r2SCAN+SOC run on Bi₂GaIn (I4̄2d, tetragonal) finished: volume of the conventional unit cell = 569.7 Å³, number of formula units Z = 4
r2SCAN+D3(BJ) run on Cl₃H₃SSe₂Zr₃ (Cm, monoclinic) finished: unit-cell volume (24 atoms) = 423.6 Å³
r²SCAN run on InMgO₆ScSi (R3, rhombohedral) finished: unit cell volume (hexagonal axes) = 306.2 Å³, number of atoms in the cell = 30
GFN1-xTB (tight binding) run on ordered AlP₀.₂As₀.₈ (I4̄m2, tetragonal) finished: conventional cell volume (20 atoms) = 431.8 Å³
PET-OMAD-S (machine-learned potential) run on L12 Rh₃Ta (Pm3̄m, cubic) finished: unit cell volume (Z = 1) = 56.77 Å³
MEAM (force field) run on C (Ia-3) finished: conventional cell volume = 86.53 Å³, number of atoms in the cell = 16, volume per atom = 5.408 Å³
GGA-PBEsol run on GeHf₂Se₈Zr (Cmmm, orthorhombic) finished: volume of the conventional unit cell = 605.1 Å³, number of atoms in the cell = 24, volume per atom = 25.21 Å³
r²SCAN run on Fe₆GeS₂Te₆ (C222, orthorhombic) finished: unit cell volume = 781.2 Å³, number of atoms in the cell = 30
SevenNet-0+D3(BJ) (machine-learned potential) run on AlN (aluminium nitride) (P6₃/mmc, hexagonal) finished: unit cell volume (4 atoms) = 32.13 Å³, volume per atom = 8.032 Å³
r²SCAN run on CeCoGe (P4/nmm, tetragonal) finished: volume of the unit cell = 117.5 Å³, number of atoms in the cell = 6
r²SCAN run on ThCu2Sb2 (P-3m1) finished: volume of the unit cell = 117.8 Å³, number of atoms in the cell = 5
LDA run on Cu₂GaTi (Fm3̄m, cubic) finished: unit cell volume (Z = 4) = 203.0 Å³
r2SCAN+D3(BJ)-ATM run on AlB₂ (aluminium diboride) (P6/mmm, hexagonal) finished: unit cell volume (Z = 1) = 25.09 Å³
r²SCAN run on Ba2SrCaPd (P4/mmm) finished: unit cell volume (5 atoms) = 235.9 Å³
r²SCAN run on Co₆CuNi₃ (Amm2, orthorhombic) finished: unit cell volume = 214.5 Å³, number of formula units Z = 2
r2SCAN+rVV10 run on CGaN₃Zn (Cc, monoclinic) finished: cell volume V (Z = 4) = 248.9 Å³, volume per atom = 10.37 Å³